Computed values

| compound | space group | system | functional | remark | result |
|---|---|---|---|---|---|
| Ba2CaCuV2F14 | C2/c | - | r²SCAN+U | - | mean Bader atomic volume of barium 23.4 Å3; mean Bader atomic volume of calcium 11.3 Å3; mean Bader atomic volume of copper 9.4 Å3; mean Bader atomic volume of vanadium 7.7 Å3; mean Bader atomic volume of fluorine 13.7 Å3 |
| Ti3Al2 | R-3m | - | WC | - | electronic DOS in a window of about ±0.2 eV centered on the Fermi energy 0.892 states/eV per atom; spin polarization near the Fermi level -1.17 %; largest single-site spin moment (m_max) 0.330 μB |
| Mn2Ir | Cmcm | - | r2SCAN meta-GGA | metallic, and in good metals electrons carry most of the heat | Pugh ratio (K/G) 1.55; longitudinal elastic wave velocity (vl) 4.92 km/s; shear wave velocity 2.89 km/s; mean sound speed 3.21 km/s; Debye temperature (ΘD) 398 K; minimum lattice thermal conductivity 1.0 W/(m·K) |
| ScGaBi2S6 (scandium gallium bismuth sulfide) | #6 | - | r2SCAN meta-GGA | - | theoretical band gap 1.22 eV |
| Ba-Rh-Pd-Bi compound Ba2Rh3PdBi4 | #115 | - | r²SCAN+rVV10 | - | Fermi-level DOS projected onto Ba 5d orbitals (per eV per Ba atom) 0.49; Fermi-level DOS projected onto Rh 4d orbitals (per eV per Rh atom) 0.78; Fermi-level DOS projected onto Pd 4d orbitals (per eV per Pd atom) 0.34; Fermi-level DOS projected onto Bi 6s orbitals (per eV per Bi atom) 0.048; Fermi-level DOS projected onto Bi 6p orbitals (per eV per Bi atom) 0.52 |
| Y2Rh2Sn | Immm | - | r2SCAN meta-GGA | - | theoretical band gap in the presence of spin-orbit coupling 0.00 eV |
| Cu2 Ge1 O4 | #15 | Ag_{Cu}, 1 in 8 | r2SCAN meta-GGA | - | length of lattice vector a 7.924 Å; b lattice parameter 7.926 Å; c-axis lattice parameter 6.313 Å; mean distance between the dopant and its 4 nearest neighbours 2.112 Å; relative change in volume per atom 2.982 % |
| MgAc2O4 (magnesium actinium oxide) | #139 | - | HSE06 hybrid DFT | - | minimum optical phonon frequency ω_min at the Γ point (imaginary modes negative) 61.22 1/cm |
| FrLiAmO3 (francium lithium americium oxide) | #63 | - | r2SCAN meta-GGA | - | electric field gradient Vzz at Fr 22.2 ×10²¹ V/m²; EFG asymmetry parameter η at the Fr site 0.62; electric field gradient Vzz at Li 0.15 ×10²¹ V/m²; EFG asymmetry parameter η at the Li site 0.67; modulus of the lithium nuclear quadrupole coupling e²Qq/h 0.150 MHz; highest zero-field quadrupole resonance frequency of the Li nuclei 0.080 MHz |
| Hf2NbVN2 | Pm | - | r2SCAN meta-GGA | - | dimensionless electron–phonon coupling λel-ph 0.283; conduction-electron mean free path at room temperature 6.718 nm |
| Ca-Mg-Cu compound Ca12MgCu6 | #204 | - | r2SCAN meta-GGA | - | Cu 3d orbital occupancy per atom 9.9; copper 3d band centre (filled states only, Fermi level at zero) -3.06 eV |
| Co3AlO6 (cobalt aluminum oxide) | #12 | - | HSE06 hybrid DFT | - | theoretical band gap 0.44 eV |